First-principles data

Calculations on SrRuP [No. 129] with PBEsol yield a cell volume (6 atoms) of 140.5 Å³ and a volume per atom of 23.42 Å³.
With PBEsol, we obtain for LuPd3Au [No. 8] a cell volume (Z = 2) of 165.9 Å³ and a volume per atom of 16.59 Å³.